* ordered Zr0.75Ti0.25Se2 (space group P-43m): WC theoretical energy band gap 0.3 eV